{"compound": "Ca2CoNi3", "space_group": "R-3m", "method": "r²SCAN", "cell volume (hexagonal axes, 18 atoms) [Å³]": 276.1, "volume per atom [Å³]": 15.34}
{"compound": "cubic intermetallic ScFe4Au", "space_group": "F-43m, cubic", "method": "PBEsol", "unit cell volume (24 atoms) [Å³]": 317.0}
{"compound": "triclinic Ga2TeSe2", "space_group": "P1, triclinic", "method": "PBEsol", "unit cell volume [Å³]": 266.3, "number of formula units Z": 2, "volume per atom [Å³]": 26.63}
{"compound": "cubic Mo(N3)3", "space_group": "Pm-3m, cubic", "method": "r²SCAN", "unit cell volume (10 atoms) [Å³]": 265.3}
{"compound": "Cu3Au-type Pt3Mg", "method": "HISS", "unit cell volume [Å³]": 59.56, "number of atoms in the cell": 4}
{"compound": "Pd2InSe3", "space_group": "P-3m1", "method": "r2SCAN+rVV10", "unit-cell volume (12 atoms) [Å³]": 248.5, "volume per atom [Å³]": 20.71}
{"compound": "CaCu5-type LaCu5", "space_group": "P6/mmm", "method": "PET-OMat-S (machine-learned potential)", "unit cell volume [Å³]": 95.26, "number of atoms in the cell": 6}
{"compound": "CF4 phase II", "method": "HSE06+D3", "remark": "doubtful: two programs disagree under rVV10", "volume of the conventional unit cell (Z = 4) [Å³]": 268.5}
{"compound": "LaRh2B2", "space_group": "Fddd", "method": "r²SCAN", "unit cell volume [Å³]": 604.0, "number of formula units Z": 8}
{"compound": "triclinic HgB2O3", "space_group": "P-1, triclinic", "method": "r2SCAN+rVV10", "volume of the unit cell (24 atoms) [Å³]": 317.3}
{"compound": "trigonal Bi5SbSe2Te7", "space_group": "P3m1, trigonal", "method": "rVV10", "cell volume [Å³]": 514.9, "number of formula units Z": 1}
{"compound": "Ag2CuSn2", "space_group": "I4mm", "method": "PBEsol", "cell volume [Å³]": 191.4, "number of formula units Z": 2}
{"compound": "monoclinic SnPb3CGe3", "space_group": "Cm, monoclinic", "method": "r²SCAN", "volume of the conventional unit cell [Å³]": 437.2, "number of formula units Z": 2, "volume per atom [Å³]": 27.33}
{"compound": "Sb2OSe2", "space_group": "C2/m", "method": "r2SCAN+rVV10", "unit-cell volume (20 atoms) [Å³]": 480.2}
{"compound": "tetragonal AgCuGa2Al8S16", "space_group": "I-4m2, tetragonal", "method": "HSE06", "unit cell volume [Å³]": 1190, "number of formula units Z": 2}
{"compound": "cubic CsPbBr3", "space_group": "Pm-3m, cubic", "method": "r²SCAN", "cell volume [Å³]": 209.1, "number of formula units Z": 1}